Simulation summary

* MnSiAsSe in I4/m: r2SCAN largest local moment 3.86 Bohr magnetons, magnetisation μ_0M 0.00 T, magnitude of the spin polarization at the Fermi level 0.00 %, ferromagnetic stabilization energy relative to the lowest competing magnetic order -14 meV per magnetic atom